Sn5Sb4Te3 (space group P-3m1) / r2SCAN+rVV10 / α_sol (flat surface): 19 % / plasmonic FOM (−Re ε/Im ε) at 633 nm: 1.07 / reflectivity at 633 nm: 79 % / visible light transmittance of a film 10 nm thick: 16 % / polarization contrast in reflectance at 633 nm: 4 points / ⟨ε2^inter⟩ (λ = 800–2500 nm): 91.4
Zr₅Rb₂Se₆S₂ (space group P3̄m1, No. 164) / DFT (r2SCAN) / α_sol (flat surface): 55 % / plasmonic FOM (−Re ε/Im ε) at 633 nm: 0.38 / reflectivity at 633 nm: 42 % / visible light transmittance of a film 10 nm thick: 59 % / polarization contrast in reflectance at 633 nm: 38 points / middle principal plasma frequency normalised by the highest: 1
Mg2Cd (space group Pnma) / DFT (r2SCAN) / α_sol (flat surface): 17 % / plasmonic FOM (−Re ε/Im ε) at 250 nm: 5.81 / reflectivity at 250 nm: 88 % / visible light transmittance of a film 10 nm thick: 15 % / polarization contrast in reflectance at 250 nm: 2 points
Li2Pt2Sn (space group P3m1) / DFT (r2SCAN) / α_sol (flat surface): 38 % / plasmonic FOM (−Re ε/Im ε) at 633 nm: 0.40 / reflectivity at 633 nm: 66 % / visible light transmittance of a film 10 nm thick: 23 % / polarization contrast in reflectance at 633 nm: 9 points / middle principal plasma frequency normalised by the highest: 0.99
PtCa₃ (space group Cmcm, No. 63) / DFT (r2SCAN) / α_sol (flat surface): 37 % / plasmonic FOM (−Re ε/Im ε) at 633 nm: 0.92 / reflectivity at 633 nm: 66 % / visible light transmittance of a film 10 nm thick: 50 % / polarization contrast in reflectance at 633 nm: 13 points / ⟨ε2^inter⟩ (λ = 800–2500 nm): 31.8
AuLi₄K₅ (space group P3̄m1, No. 164) / DFT (r2SCAN) / α_sol (flat surface): 18 % / plasmonic FOM (−Re ε/Im ε) at 555 nm: 2.65 / reflectivity at 555 nm: 75 % / visible light transmittance of a film 10 nm thick: 78 % / polarization contrast in reflectance at 555 nm: 39 points
Cd₂Hg₂Na₁₁ (space group C222, No. 21) / DFT (r2SCAN) / α_sol (flat surface): 17 % / plasmonic FOM (−Re ε/Im ε) at 555 nm: 3.44 / reflectivity at 555 nm: 81 % / visible light transmittance of a film 10 nm thick: 64 % / polarization contrast in reflectance at 555 nm: 20 points / middle principal plasma frequency normalised by the highest: 0.57
Sn₂Sb₃Te₂ (space group R3̄m, No. 166) / DFT (r2SCAN) / α_sol (flat surface): 22 % / plasmonic FOM (−Re ε/Im ε) at 633 nm: 0.67 / reflectivity at 633 nm: 73 % / visible light transmittance of a film 10 nm thick: 15 % / polarization contrast in reflectance at 633 nm: 2 points / ⟨ε2^inter⟩ (λ = 800–2500 nm): 63.4